ZrMoSi (Pnma) / DFT-r2SCAN / critical temperature for superconductivity with Coulomb parameter μ* = 0.10 0.52 K / critical temperature for superconductivity with Coulomb parameter μ* = 0.16 0.00 K
pyrite-type CuSe₂ / DFT-r2SCAN / critical temperature for superconductivity with Coulomb parameter μ* = 0.10 3.0 K / critical temperature for superconductivity with Coulomb parameter μ* = 0.16 1.3 K